First-principles data

r²SCAN gives LiPdGa (space group Pnma) a magnetic moment of 0.00 μB per formula unit.